[DFT-r2SCAN] Co8 Ga3 Nb4 Si1 (Pm3̄m): magnetic moment per atom = 0.56 μ_B/atom
[optB88-vdW] C2 Nb1 Si1 (P3m1): average volume per atom = 12.5 Å3/atom
[DFT-r2SCAN] Be7 N6 Si1 (P31m): average volume per atom = 7.2 Å3/atom
[DFT-r2SCAN] As2 La1 Ru2 (I4/mmm): crystallographic density Dx = 8.54 g/cm3, energy above the lowest-energy combination of other phases = 8 meV/atom, cohesive energy = 5.32 eV per atom, total density of states (TDOS) at EF = 0.47 per eV per atom